Compound; Symmetry; Case; expt.; Theory; Remark; Result
NiRh9Pt2; P4/mmm, No. 123; -; -; DFT-r2SCAN; -; density of states at the Fermi energy 1.22 per eV per atom
LaNi2Zn5; Immm, No. 71; -; -; DFT-r2SCAN; -; "reflectance at 450 nm 57 %; reflectance at 550 nm 59 %; reflectance at 633 nm 67 %; reflectance at 650 nm 68 %"
ScAsO3; R3m, No. 160; -; -; DFT-r2SCAN; signs depend on the cell's orientation; "electronic contribution to the electro-optic coefficient r33 -2.12 pm/V; electronic contribution to the electro-optic coefficient r22 -1.61 pm/V; electronic contribution to the electro-optic coefficient r13 0.32 pm/V; electronic contribution to the electro-optic coefficient r51 0.37 pm/V"
Cs2KPmCl6; P21/c; -; -; r2SCAN+rVV10; 4f levels left out; computed electronic band gap 5.71 eV
Hf2TiZnN; P4/mmm, No. 123; -; -; DFT-r2SCAN; -; "reflectance at 450 nm 51 %; reflectance at 550 nm 48 %; reflectance at 633 nm 50 %; reflectance at 650 nm 50 %"
tetragonal perovskite BaTiO3; -; Eu atom occupying a Ba lattice site (Eu_Ba); -; DFT-HSE06; By its imaginary polar vibration the perfect crystal would distort at 0 K, and these numbers are for the undistorted form; "zero-phonon line for hole capture in charge state 0 2.37 eV; reorganisation energy λ for hole capture by a centre of charge 0 0.98 eV; mean phonon energy Eph for capture of a hole by the 0 charge state 49 meV; lower bound on the electron–phonon coupling strength (Huang–Rhys S) for hole capture at defect charge 0 20.2; ΔEb (classical, nonradiative hole capture, q = 0) 0.49 eV; emission peak energy for radiative hole capture in charge state 0 1.39 eV"
BiAlGeO5; C2/c, No. 15; -; -; DFT-r2SCAN; -; "mean Bader charge on bismuth atoms 2.02 e; mean Bader charge on aluminum atoms 2.60 e; mean Bader charge on germanium atoms 2.45 e; mean Bader charge on oxygen atoms -1.41 e"
Au2InGe; R-3m; -; -; DFT-r2SCAN; -; "unscreened free-electron (Drude) plasma energy 9.07 eV; lowest unscreened intraband plasma energy over electric-field directions 8.37 eV; position of the lowest plasmon resonance 10.73 eV; localized surface plasmon resonance quality factor −ε1/ε2 at 633 nm 1.3; solar absorptivity of the opaque material 15 %; VLT (10 nm film) 17 %"
Tl2Ba2Ca3Cu4O12; I4/mmm, No. 139; -; -; DFT-HSE06; -; computed electronic band gap 0.17 eV
MgTe; R3m; -; MgTe (phase not stated): band gap = 3.49 eV; DFT-HSE06; -; computed electronic band gap 3.27 eV
chalcopyrite CdGeP2; I-42d; Ge on Cd's site; -; r2SCAN with HSE06 band edges; -; "ZPL energy for electron capture by the +2 charge state 0.93 eV; relaxation energy E_rel (electron capture, initial charge +2) 0.23 eV; average phonon energy for electron capture in charge state +2 27 meV; lower bound on the Huang–Rhys factor S for electron capture in charge state +2 8.5; classical nonradiative multiphonon (NMP) barrier for electron capture in charge state +2 0.53 eV; emission peak energy for radiative electron capture in charge state +2 0.70 eV"
Au5In; Cmmm, No. 65; -; -; DFT-r2SCAN; -; "dNN(Au–Au) 2.90 angstrom; nearest-neighbour bond length d(Au–In) 2.92 angstrom"
KNaPt(CN)4·3H2O; Cc, No. 9; -; -; r2SCAN+rVV10; -; "modulus of the sodium nuclear quadrupole coupling e²Qq/h 2.04 MHz; highest Na NQR frequency 1.10 MHz"
Th2N2Te; I4/mmm; -; -; DFT-r2SCAN; without LO-TO splitting; top zone-centre optical mode 537 cm-1
Y4Hf3; I4/mmm, No. 139; -; -; DFT-r2SCAN; doubtful: the average over energy may be far from the value at the Fermi level itself, and can even change the other way; density of electronic states g(E) within roughly 0.2 eV on either side of the Fermi level 1.463 states/eV per atom
Sr2N2Br; C2/c, No. 15; -; -; r2SCAN shifted to the HSE06 gap; -; "refractive index along the b axis at 589 nm 1.97; 589 nm refractive index for polarization 6° off the c-axis 1.88; refractive index at 589 nm nearly parallel to a* 2.21"